Calculated properties

According to AM05, cubic LiTiIrSn [#216] has a cell volume V of 242.7 Å³ and a number of atoms in the cell of 16. At the MEAM (force field) level, trigonal MnFe$_2$ [#164] shows a conventional cell volume of 35.94 Å³ and a number of formula units Z of 1.